PBE gives YSc4Al3N8 (Pm) a cell volume V (Z = 1) of 173.9 Å³.